DFT results

At the r2SCAN level, Hf4CP2N (space group P-3m1) shows a shear modulus of 137 GPa, a Young's modulus of 333 GPa, a Poisson ratio of 0.22, a density of 11.2 g/cm³, a hydrostatic bulk modulus of 195 GPa and a universal anisotropy index of 0.19.
At the r2SCAN level, orthorhombic As6Ca5Ga2 (space group Pbam) shows a shear modulus of 37.4 GPa, a Young's modulus of 91.3 GPa, a Poisson ratio of 0.22, a density of 4.22 g/cm³, a hydrostatic bulk modulus of 54.2 GPa and a universal anisotropy index of 0.11. When it is measured, the density is 4.11 g/cm³ (orthorhombic, directly measured).
According to PBEsol, hexagonal Al5Co2 (space group P63/mmc) has a shear modulus of 90 GPa and a Young's modulus of 222 GPa.
At the r2SCAN level, pyrochlore praseodymium stannate shows a shear modulus of 92 GPa and a Young's modulus of 236 GPa.